According to r²SCAN, substitutional Co on the Ti site at the C49-TiSi2(010)/Si0.5Ge0.5(001) interface (2D concentration of 1.62×10¹⁴ atoms per cm²) (remark: another sort of site lies lower; an idealized interface; this method failed its lab check) has a dopant segregation energy, C49-TiSi2 bulk to interface of -1.70 eV and an electron barrier change due to interface doping, Φ_Bn(doped) − Φ_Bn(clean) of -0.03 eV.
According to HSE, Ga_Si at the CaF2/Si(111) heterointerface (2D concentration of 1.95×10¹⁴ atoms per cm²) (remark: a nearly equal site gives another shift; this method puts another site lower; an idealized interface; this method failed its lab check) has a segregation energy from bulk Si of -0.10 eV.